| Crystal | Method | Remark | Result |
|---|---|---|---|
| a-Bi0.41La0.3W0.19Te0.1O1.835 | r2SCAN+rVV10 | a learned potential made the glass | mean Born charge (Bi) 3.80 e; mean Born charge (La) 4.30 e; mean Born charge (O) -2.26 e; mean Born charge (Te) 3.54 e; mean Born charge (W) 5.08 e |
| a-Hf0.76Zr0.17Y0.07OxNy (N/(N+O) = 0.47) | r2SCAN+rVV10 | a learned potential made the glass | mean Born charge (Hf) 4.78 e; mean Born charge (N) -3.31 e; mean Born charge (O) -2.72 e; mean Born charge (Y) 4.14 e; mean Born charge (Zr) 5.01 e |
| a-Zn0.7In0.3O1.15 | r2SCAN+rVV10 | a learned potential made the glass | mean Born charge (In) 3.17 e; mean Born charge (O) -2.11 e; mean Born charge (Zn) 2.10 e |
| a-Si0.6Sr0.24Ca0.16O1.6 | r2SCAN+rVV10 | a learned potential made the glass | mean Born charge (Ca) 2.34 e; mean Born charge (O) -1.75 e; mean Born charge (Si) 3.07 e; mean Born charge (Sr) 2.43 e |